{"compound": "sodium tellurate dihydrate (Na2H4TeO6)", "space_group": "C2/c", "method": "r2SCAN+SOC", "valence spin splitting [meV]": 0.00, "valence spin splitting coefficient α [eV Å]": 0.00, "conduction spin splitting [meV]": 0.00, "conduction spin splitting coefficient α [eV Å]": 0.00}